First-principles data

| crystal | space group | case | theory | remark | result |
|---|---|---|---|---|---|
| HgBeS₂ | Pna2₁ | mercury-site vacancy (VHg), in the growth that favours it most | r2SCAN with HSE06 band edges | further charges may be stable | energy of defect formation with the Fermi level at the gap centre 1.11 eV |
| Sr₂NiNbO₆ | I4/m | - | r2SCAN+U | - | perceptual lightness L* 42; redness (a*) 8; colour coordinate b* -7; colour coordinate C* (CIELAB) 11 |
| AlCrSbO₆(110) slab | P4₂nm | terminated by 3 O over Al₂Cr₂Sb₂O₆, from the bulk band edges | HSE06 | - | surface ionization potential (IP) 8.08 eV |
| CeIrGe₃ | I4mm | - | r²SCAN | - | ρλ product along the least favorable axis 35.1 ×10⁻¹⁶ Ω m² |